Zr4RhCo intermetallic (I422) was studied in N12, where its unit cell volume (12 atoms) equals 223.6 Å³.